Calculated properties

* Ba₆Ni₅O₁₅ [R32, No. 155], (101̄1) face, BaO-terminated, with Ni beneath and, on the other side, O-terminated, with O and BaNi beneath: r²SCAN+U γ_avg 1.01 J/m², azimuthally averaged mean surface stress (tensile > 0) 0.6 N/m
* Na2CdUTe4 [P2/m]: r²SCAN+rVV10 energy above the ground-state hull 48 meV atom⁻¹, atomisation energy per atom 3.38 eV atom⁻¹, density ρ 6.10 g/cm^3, ΔEf with SOC -0.922 eV atom⁻¹
* TiMoAgAl [Pmmm, No. 47]: PBEsol bulk modulus K 163 GPa
* Y₂TeSe₂ [Immm, No. 71], substitutional zirconium on the yttrium site (ZrY), growth conditions giving the lowest defect formation energy: r²SCAN+rVV10 with HSE06 band edges (remark: further charges may be stable) ΔEf(q = +1) with the Fermi energy at the VBM -0.90 eV, ΔEf(q = 0) with the Fermi energy at the VBM 0.80 eV, ΔEf(q = -1) with the Fermi energy at the VBM 3.04 eV, ΔEf(q = -2) with the Fermi energy at the VBM 5.54 eV
* Y₂Rh₃PdGa₄ [P4̄m2, No. 115]: r2SCAN ħω_p (intraband, unscreened) 4.46 eV, minimum unscreened plasma energy over polarizations 3.51 eV, lowest plasmon frequency 13.69 eV, plasmonic quality factor −ε1/ε2 at 633 nm 0.33, solar absorptance αs (opaque) 36 %, visible light transmittance of a 10 nm film 30 %
* BaAl₂(P₂O₇)₂ [P1̄, No. 2], oxygen vacancy defect (VO), Wyckoff 2i, at 0.07 0.68 0.26 in direct coordinates: r²SCAN with HSE06 band edges zero-phonon line for electron capture in charge state +1 4.96 eV, reorganization energy for electron capture by the q = +1 defect 2.02 eV, average phonon energy for electron capture in charge state +1 87 meV, S (Huang–Rhys, lower bound) for e⁻ capture at q = +1 23.3, classical barrier for nonradiative electron capture in the +1 charge state 1.08 eV, luminescence band maximum for radiative capture of an electron by the defect with charge +1 2.95 eV
* Ba2CaAg2CuF14 [C2/c]: r²SCAN+U ⟨V_Bader⟩(Ag) 12.3 Å^3, ⟨V_Bader⟩(Ba) 23.5 Å^3, ⟨V_Bader⟩(Ca) 11.4 Å^3, ⟨V_Bader⟩(Cu) 9.1 Å^3, ⟨V_Bader⟩(F) 13.7 Å^3
* KCO₂N₆ [P1̄, No. 2]: HSE06 theoretical band-gap energy 4.24 eV
* HgZnS₂ [Cm, No. 8]: r²SCAN + SOC (remark: The undoped crystal's own electrons and holes change the coefficient by 10 μV/K or more up to 10¹⁸ per cm³ at 900 K, and the second set's often at heavier doping and lower temperature too. Those values hang on the gap, and on giving electrons and holes the same relaxation time. r2SCAN usually makes a gap too narrow. HSE06 gives these bands a gap of 1.52 eV) S (undoped, 600 K) -523 μV/K, S (undoped, 900 K) -348 μV/K
* La5ScAg6 [Immm]: r2SCAN Sc–Ag nearest-neighbor distance 2.96 Å, La–Ag nearest-neighbor distance 3.15 Å
* Rb2Zn2OS2 [C2/m]: r2SCAN Zn–O nearest-neighbor distance 1.89 Å, Zn–S nearest-neighbor distance 2.39 Å, Rb–O nearest-neighbor distance 2.90 Å
* LaPd3Zn9 [C2/m]: r2SCAN hyperbolic bandwidth 0.00 eV, mean imaginary dielectric constant ε₂ due to interband transitions at wavelengths of 800 to 2500 nm 58
* CdCl₂(0001) on SrMg₂As₂(0001): r²SCAN+rVV10 interface separation energy 0.217 J/m², minimum interfacial distance 3.06 Å, interface dipole potential step ΔV -0.0630 eV
* AuCu₂Sn [Amm2, No. 38]: r2SCAN formation energy from the elements 0.04 eV atom⁻¹
* Sr₂IrO₄ [I4/mmm, No. 139], (1 0 1) face, terminated by half a plane of O, with IrO beneath: r2SCAN vacuum work function 5.56 eV
* V₂OF₄ [C2/c, No. 15]: r²SCAN+U energy separation to the next valence band of the same spin 0.00 eV